DFT results

GaMoNb3 [No. 74] / r2SCAN / interband contribution to ε2 at 0.5 eV 79 / interband contribution to ε2 at 0.75 eV 71 / interband contribution to ε2 at 1 eV 51 / interband contribution to ε2 at 1.25 eV 46 / interband contribution to ε2 at 1.5 eV 44 / interband contribution to ε2 at 2 eV 38
Fe5Ir7 [No. 65] / r2SCAN / total ms (with SOC) 2.19 μB per formula unit
Br5Cs2HfI [No. 107] / r2SCANh / calculated electronic band gap 3.8 eV
Ag6MnTi [No. 123], keeping the TiMnPd6 lattice / PBEsol / calculated electronic band gap 0.0 eV
Bi2Ge3S6 [No. 12], electron carriers / r2SCAN + SOC (remark: The undoped crystal's own electrons and holes change the coefficient by 10 μV/K or more up to 10¹⁸ per cm³ at 300 K, up to 10¹⁹ at 600 K and up to 10²⁰ at 900 K, and the second set's often at heavier doping and lower temperature too. Those values hang on the gap, and on giving electrons and holes the same relaxation time. r2SCAN usually makes a gap too narrow. HSE06 gives these bands a gap of 0.38 eV) / Seebeck coefficient α for a doping density of 1e+18/cm³ at 300 K -273 μV/K / Seebeck coefficient α for a doping density of 1e+19/cm³ at 300 K -157 μV/K / Seebeck coefficient α for a doping density of 1e+20/cm³ at 300 K -42 μV/K / Seebeck coefficient α for a doping density of 1e+21/cm³ at 300 K -28 μV/K
calcium nitride hydride [No. 166], (11-20) face, 7.1 Å thin film / BEEF-vdW / surface ionization potential 3.2 eV
PbSiSn3 [No. 160], keeping the Sn3GeSi lattice / LDA / DOS near EF (about ±0.2 eV) 0.115 states/eV per atom
BaCoGe2 [No. 63] / r2SCAN / Co–Ge nearest-neighbor distance 2.45 Å / Ba–Ge nearest-neighbor distance 3.32 Å
CHo2Pb [No. 194] / r2SCAN, with independent particles / thin-film extinction coefficient (k) at λ = 193 nm 1.46 / optical constant n of the film at a wavelength of 193 nm 1.35
GeN4SnZn2 [No. 82] / r2SCAN / frequency ω of the strongest infrared-active mode 549 1/cm / intensity of the strongest infrared line 2316 km/mol / total intensity of the IR-active modes 7129 km/mol / highest infrared-active longitudinal optical mode frequency 756 1/cm
monoclinic gadolinia, (100) face, outermost layer GdO, subsurface O, from the bulk band edges / r2SCAN / surface ionization potential 4.5 eV
C5CuFeN6O [No. 107] / r2SCAN shifted to the HSE06 gap / ordinary index no at 589 nm (E ⊥ c) 1.61 / c-axis refractive index at 589 nm 1.77
PbRb4S12U3 [No. 229] / r2SCAN shifted to the HSE06 gap + SOC / static index of refraction (electronic only) 3.22 / electronic dielectric constant 10.4 / n(589 nm) 2.78 / direct-transition absorption onset at α = 1 × 10⁴ cm⁻¹ 0.97 eV / calculated absorption onset energy minus bandgap 0.01 eV / direct-transition absorption onset at α = 10 × 10⁴ cm⁻¹ 1.09 eV
Ag3LiO4 [No. 223] / r2SCAN / volume 12 Å3/atom
LaCrWO6 [P-31c] / r2SCAN+U / on-site magnetic moment m_Cr 2.43 Bohr magnetons / on-site magnetic moment m_W 0.03 Bohr magnetons
Au3Sb4Y3 [No. 220] / r2SCAN / G 42.5 GPa / elastic modulus 109 GPa / ν 0.29 / volumetric mass density 9.18 g/cm3 / bulk modulus 86.2 GPa / universal anisotropy index A^U 0.01 [experiment: density 9.35 g/cm³ (directly measured density)]